With r2SCAN+rVV10, we obtain for the cubic SrN2O6(100)/hexagonal ZnO(11-20) interface a work of separation per unit area of 0.524 J m-2, a minimum atom–atom distance between film and substrate of 2.18 Å and an interface dipole (ID) of 0.411 eV.